Task: estimate the r²SCAN result for Zn2CaSrGe2 (P-3m1).
Answer: interband part of Im ε(ω) at a photon energy of 3 eV 9.2 and interband part of Im ε(ω) at a photon energy of 5 eV 6.7

Q: What does r²SCAN give for Hg2Y (P6/mmm)?
A: The interband part of Im ε(ω) at a photon energy of 3 eV is 14 and the interband part of Im ε(ω) at a photon energy of 5 eV is 7.1.

Task: estimate the r²SCAN result for NiCo5 (Cmmm).
Answer: interband part of Im ε(ω) at a photon energy of 3 eV 17 and interband part of Im ε(ω) at a photon energy of 5 eV 3.9

Task: estimate the r²SCAN result for InAu4MgY2 (P4/mmm).
Answer: interband part of Im ε(ω) at a photon energy of 3 eV 6.9 and interband part of Im ε(ω) at a photon energy of 5 eV 6.5

Task: estimate the r²SCAN result for LaNi2 (I41/amd).
Answer: interband part of Im ε(ω) at a photon energy of 3 eV 18 and interband part of Im ε(ω) at a photon energy of 5 eV 5.1

Task: estimate the r²SCAN result for Sn5GaIn (P4/mmm).
Answer: interband part of Im ε(ω) at a photon energy of 0.5 eV 218, interband part of Im ε(ω) at a photon energy of 0.75 eV 112, interband part of Im ε(ω) at a photon energy of 1 eV 78, interband part of Im ε(ω) at a photon energy of 1.25 eV 57, interband part of Im ε(ω) at a photon energy of 1.5 eV 50 and interband part of Im ε(ω) at a photon energy of 2 eV 25

Q: What does r²SCAN give for Ir2CoFeTa2Mg2 (P-4m2)?
A: The interband part of Im ε(ω) at a photon energy of 3 eV is 21 and the interband part of Im ε(ω) at a photon energy of 5 eV is 9.8.

Task: estimate the r²SCAN result for Ir2La3Ge4 (C2/m).
Answer: interband part of Im ε(ω) at a photon energy of 3 eV 13 and interband part of Im ε(ω) at a photon energy of 5 eV 9.5